Simulation summary

calcium orthostannate (space group Imma), Sn-site vacancy / r2SCAN with HSE06 band edges (remark: further charges may be stable) / (2+/+) level relative to the valence band maximum: 0.88 eV / (2+/+) level's depth below the conduction band minimum: 2.86 eV / (+/0) level relative to the valence band maximum: 0.98 eV / (+/0) level's depth below the conduction band minimum: 2.76 eV / (0/-) level relative to the valence band maximum: 1.65 eV / (0/-) level's depth below the conduction band minimum: 2.09 eV
intermetallic VRhPd (space group Cmcm) / r²SCAN / EFG V_zz (Pd): 6.55 ×10²¹ V/m² / η_Q(Pd): 0.39 / abs(C_Q) for Pd: 105 MHz / highest nuclear quadrupole resonance frequency of palladium: 30.5 MHz